DFT results

r2SCAN meta-GGA predicts that the neutral O vacancy in YCuO3 (Pbcm) (4c site (0.34, 0.25, 0), under O-rich conditions) has an unrelaxed formation energy E_f of 3.24 eV and a net magnetic moment change Δμ of 2 μB. r2SCAN meta-GGA gives the neutral Zn vacancy in Sc3ZnN (Pm-3m) (zinc chemical potential at its upper limit) an unrelaxed formation energy E_f of 3.47 eV. r2SCAN meta-GGA predicts that the neutral Pd vacancy in LaPd (Cmcm) (palladium chemical potential at its upper limit) has an unrelaxed formation energy E_f of 2.03 eV and a net magnetic moment change Δμ of 0.0 μB. r2SCAN meta-GGA predicts that the neutral P vacancy in Cd2GeSiP4 (I-4) (phosphorus chemical potential at its upper limit) has an unrelaxed formation energy E_f of 2.91 eV and a net magnetic moment change Δμ of 1 μB. r2SCAN meta-GGA gives the neutral Ca vacancy in CaCu2O4 (I41/a) (calcium chemical potential at its upper limit) an unrelaxed formation energy E_f of 11.15 eV and a net magnetic moment change Δμ of 2 μB. r²SCAN+rVV10 gives the neutral Se vacancy in Te3SeO8 (P-1) (selenium chemical potential at its upper limit) an unrelaxed formation energy E_f of 8.46 eV and a net magnetic moment change Δμ of 2 μB. r2SCAN meta-GGA gives the neutral Pd vacancy in pyrite-type palladium diarsenide (palladium chemical potential at its upper limit) (remark: ends as As on Pd's site beside a vacancy of As) an unrelaxed formation energy E_f of 3.94 eV and a net magnetic moment change Δμ of 0.0 μB. r2SCAN meta-GGA gives a neutral Ni vacancy in Ni3Si (Pm-3m) (Ni-rich) an unrelaxed formation energy E_f of 1.67 eV and a net magnetic moment change Δμ of 0.0 μB. r2SCAN meta-GGA predicts that the neutral Co vacancy in YCo2In (Pmma) (2e site (0.25, 0, 0.92), under Co-rich conditions) has an unrelaxed formation energy E_f of 1.28 eV and a net magnetic moment change Δμ of 2.8 μB. r2SCAN meta-GGA predicts that the neutral Zn vacancy in zinc fluorosilicate (P-31c) (zinc chemical potential at its upper limit) has an unrelaxed formation energy E_f of 10.45 eV and a net magnetic moment change Δμ of 2 μB. r2SCAN meta-GGA gives the neutral O vacancy in zircon gadolinium vanadate (oxygen chemical potential at its upper limit) an unrelaxed formation energy E_f of 5.94 eV and a net magnetic moment change Δμ of 0.0 μB. r2SCAN meta-GGA predicts that the neutral Se vacancy in Cu2CdGeSeS3 (Cm) (selenium chemical potential at its upper limit) has an unrelaxed formation energy E_f of 2.94 eV and a net magnetic moment change Δμ of 0.0 μB. r2SCAN meta-GGA gives the neutral As vacancy in Cu12As4S13 (I-43m) (arsenic chemical potential at its upper limit) an unrelaxed formation energy E_f of 2.41 eV. r²SCAN+rVV10 gives a neutral Sb vacancy in Al2SbP (I-42d) (Sb-rich) an unrelaxed formation energy E_f of 4.51 eV and a net magnetic moment change Δμ of 1 μB. r2SCAN meta-GGA predicts that a neutral Al vacancy in Nb4AlC3 (P63/mmc) (Al-rich) has an unrelaxed formation energy E_f of 2.28 eV and a net magnetic moment change Δμ of 0.0 μB. r²SCAN+rVV10 predicts that a neutral Sr vacancy in SrSb2 (P21/m) (Sr-rich) has an unrelaxed formation energy E_f of 3.43 eV and a net magnetic moment change Δμ of 0.0 μB.